Calculated properties

Ru3As2 (Pm) was studied in r²SCAN+rVV10, where its crystal density equals 9.87 g/cm^3, its E_compound − E_competing phases equals 75 meV/atom, its atomization energy per atom equals 5.45 eV/atom and its D(E_F) equals 0.36 per eV per atom.
Within HSE06, the LiSrBi(1 0 1) surface (Pnma, No. 62) (terminated by Li over Bi, from the bulk band edges) is found to have a surface EA of 2.6 eV.
Within r2SCAN, YPtIn2 (Cmcm, No. 63) is found to have a compression modulus of 101 GPa.
Within LAK, BaHgSe2 (Pmc21, No. 26) is found to have a formation energy of -1.2 eV/atom.
Within LDA, Fe3GaTl2 (P4/mmm, No. 123) is found to have a longitudinal wave speed c_L in a polycrystal of 3.607 km s⁻¹, an aggregate shear-wave velocity V_S of 1.697 km s⁻¹ and a θ_D^el of 232.1 K.
YZrP2 (R-3m, No. 166) was studied in PBEsol, where its θ_D^el equals 464.4 K.
Within r²SCAN+rVV10, YB (R-3m) is found to have a single-layer strain on separation from the parent crystal of -1.5 %, a centre-to-centre layer separation in the crystal of 7.07 Å and a closest atomic contact between neighboring layers of 3.84 Å.
Ruddlesden-Popper Sr2TiO4 was studied in AM05, where its calculated direct band gap equals 2.193 eV.
Within r2SCAN, FeGeOS (P212121, No. 19) is found to have an electron m* (∥ c) of 6.7 m_e, an electron mass parallel to the a-axis of 13 m_e and a m_e* along b of 13 m_e.
Y2Rh5B4 (Fmmm, No. 69) was studied in r2SCAN (remark: metallic, and in good metals electrons carry most of the heat), where its bulk modulus divided by modulus of rigidity equals 2.07, its P-wave velocity V_P equals 6.31 km s⁻¹, its S-wave velocity V_S equals 3.42 km s⁻¹, its average elastic wave velocity v_m equals 3.81 km s⁻¹, its Debye temperature equals 477 K and its κ_min equals 1.3 W/(m K).
Within r2SCAN, Ca5Ag4Al (P4/mmm) is found to have an interband part of Im ε(ω) at a photon energy of 3 eV of 6.3 and an interband part of Im ε(ω) at a photon energy of 5 eV of 3.0.
Within r2SCAN, Sr2Zn3Sn (Fmmm, No. 69) is found to have a bare intraband plasma frequency ħω_p of 2.93 eV, a minimum unscreened plasma energy over polarizations of 2.17 eV, a lowest plasmon excitation energy of 10.99 eV, a plasmonic quality factor −ε_1/ε_2 at 633 nm of 0.80, a percentage of solar radiation absorbed by an opaque slab of 40 % and a daylight transmittance of a 10 nm film of 46 %.
Electrons in Ca2SiS4 (Pnma, No. 62) was studied in r²SCAN with spin–orbit coupling, where its highest power factor normalised by the relaxation time at room temperature equals 8.7 ×10¹⁰ W/(m K² s), its highest power factor normalised by the relaxation time at 600 K equals 17 ×10¹⁰ W/(m K² s) and its highest power factor normalised by the relaxation time at 900 K equals 25 ×10¹⁰ W/(m K² s).
ZrMoSi (Pnma, No. 62) was studied in PET-OMat-S (machine-learned potential), where its formation energy equals -0.7 eV/atom.
A neutral missing W atom (VW) in WPt6Ni (P4/mmm, No. 123) (32-atom host supercell, chemical potentials taken from the elemental phases) was studied in r2SCAN, where its defect formation enthalpy ΔH_f equals 1.2 eV.
Within r2SCAN, FeSbTe (P21/c, No. 14) is found to have an electron occupation of the 5s subshell per tellurium atom of 1.8, an occupied Te 5s band centre relative to the VBM of -11.57 eV, an electron occupation of the 5p subshell per tellurium atom of 4.2 and an occupied Te 5p band centre relative to the VBM of -3.42 eV.